Simulation summary

We ran r2SCAN+U on the V_O[0] defect in InWO₄ [Cmmm] (Wyckoff 4i, x = 0, y = 0.32, z = 0, oxygen-rich growth) and found that its change in net magnetic moment is 0.0 Bohr magnetons.
We ran r2SCAN+U on the V_Ni[0] defect in Sr₃Ni₂O₆ [R3̄c] (6a site (0, 0, 0.25), Ni-rich conditions) and found that its change in net magnetic moment is -4 Bohr magnetons.
When the V_Ca[0] defect in Ca₂Fe₃O₈ [P1̄] (Ca-rich conditions) is calculated with r2SCAN+U, the change in net magnetic moment is 0.0 Bohr magnetons.
When the V_Ge[0] defect in BaGeTeO₆ [P6̄c2] (Ge-rich conditions) is calculated with r2SCAN, the change in net magnetic moment is 0.0 Bohr magnetons.